{"formula": "CsZnVO4·H2O", "sg": "P1", "xc": "r2SCAN", "volume of the conventional unit cell [Å³]": 138.4, "number of atoms in the cell": 10}
{"formula": "O4SiSn", "sg": "Cmmm", "xc": "HSE06", "cell volume V [Å³]": 117.5, "number of formula units Z": 2}
{"formula": "Zr3CN2", "sg": "Immm", "xc": "PET-OMat-S (machine-learned potential)", "volume of the unit cell (Z = 2) [Å³]": 149.4, "volume per atom [Å³]": 12.45}
{"formula": "ClFH8N2", "sg": "F-43m", "xc": "HSE06", "unit cell volume (48 atoms) [Å³]": 383.9}
{"formula": "ZnSO4·H2O", "sg": "C2/c", "xc": "r²SCAN+rVV10", "volume of the unit cell [Å³]": 346.7, "number of formula units Z": 4}
{"formula": "Ge3Si2Sn", "sg": "I-4m2", "xc": "PET-OMat-S (machine-learned potential)", "unit cell volume [Å³]": 292.6, "number of atoms in the cell": 12, "volume per atom [Å³]": 24.38}
{"formula": "HfOsP", "sg": "P-62m", "xc": "r2SCAN", "unit cell volume [Å³]": 135.3, "number of atoms in the cell": 9}
{"formula": "Zr6CoAl2", "sg": "P-62m", "xc": "PBEsol", "volume of the conventional unit cell (Z = 1) [Å³]": 175.7, "volume per atom [Å³]": 19.52}